DFT results

o-hafnium oxide in Pca2₁, #29, Hf-site Mg by DD-RSH-CAM -> transition level above valence band (+2/+1) 0.58 eV, transition level below conduction band (+2/+1) 6.61 eV, transition level above valence band (+1/0) 1.75 eV, transition level below conduction band (+1/0) 5.44 eV, transition level above valence band (0/-2) 2.10 eV, transition level below conduction band (0/-2) 5.09 eV
alpha-ZnP2O6 in C2/c, F on O's site, site 8f at 0.15 0.26 0.19 by r2SCAN with HSE06 band edges -> transition level above valence band (+1/-1) 4.84 eV, transition level below conduction band (+1/-1) 2.24 eV
BaMg2P2 in P-3m1, O on P's site by DFT-HSE06 -> transition level above valence band (+1/0) 1.76 eV, transition level below conduction band (+1/0) 0.03 eV
tantalum ruthenium antimonide (TaRuSb) in F4̄3m, #216, Sb-site Sn by r2SCAN with HSE06 band edges -> transition level above valence band (0/-1) 0.01 eV, transition level below conduction band (0/-1) 1.28 eV